Computed values

| Crystal | Theory | Remark | Vibrational contribution to the entropy at 300 K [k_B per atom] | E_ZPE [meV per atom] |
|---|---|---|---|---|
| amorphous arsenic-tellurium-selenium (30 at.% As, 25 at.% Te and 45 at.% Se) | r²SCAN+rVV10 | a learned potential made the glass | 5.38 | 23.3 |
| iron-tungsten-phosphorus metallic glass (75 at.% Fe, 7 at.% W and 18 at.% P) | r²SCAN | a learned potential made the glass | 3.48 | 38.9 |
| amorphous Fe68Si20B12 | r²SCAN | a learned potential made the glass; some cells are partly ordered | 2.93 | 49.2 |
| a-(La0.56Al0.44)2O3 | r²SCAN+rVV10 | a learned potential made the glass | 2.55 | 67.2 |
| amorphous Si70Al30 oxynitride with 35% N | r²SCAN+rVV10 | a learned potential made the glass | 1.48 | 103 |
| iron-zirconium-boron metallic glass (78 at.% Fe, 10 at.% Zr and 12 at.% B) | r²SCAN | a learned potential made the glass | 3.36 | 42.0 |
| a-Hf-Nb-O (cation ratio Hf:Nb = 66:34) | r²SCAN+rVV10 | a learned potential made the glass | 2.41 | 69.3 |
| a-(Zr0.58Ti0.3Si0.12)O2 | r²SCAN+rVV10 | a learned potential made the glass | 2.09 | 74.9 |
| amorphous La-doped HfO2 (12 cation % La) | r²SCAN+rVV10 | a learned potential made the glass | 2.54 | 65.5 |
| amorphous As7Se93 | r²SCAN+rVV10 | a learned potential made the glass | 5.40 | 24.3 |
| a-Ti-Al-Zr-O (cation ratio Ti:Al:Zr = 51:31:18) | r²SCAN+rVV10 | a learned potential made the glass | 1.92 | 78.5 |
| a-ZTO (Sn:Zn = 76:24) | r²SCAN+rVV10 | a learned potential made the glass | 2.45 | 66.7 |